Compound	Functional	Remark	Relative formation volume [%]	Formation energy [eV/atom]	Reaction energy for formation from competing phases [eV/atom]
Ni5Sb2 with 10 of 20 Ni atoms replaced by Zn and 2 of 8 Sb atoms by Bi	DFT-r2SCAN	it fails the test of stability	-10.28	-0.0560	0.1534